DFT results

Calculations on orthorhombic Ca₂HfS₄ (#55) with HSE06 yield a calculated least direct gap of 2.35 eV, a calculated band gap with spin-orbit coupling of 2.34 eV and a calculated least direct gap with spin-orbit coupling of 2.34 eV.

Calculations on monoclinic CrTiF₆ (#12) with r2SCAN with spin–orbit coupling yield a spin magnetisation of 0.44 T.

Calculations on InAsO3 (R3m) with PBEsol (remark: without LO-TO splitting) yield a highest zone-center phonon of 733 cm⁻¹.

With LDA, we obtain for cubic Ca₂YAuO₆ (#225) a calculated smallest direct gap of 2.189 eV.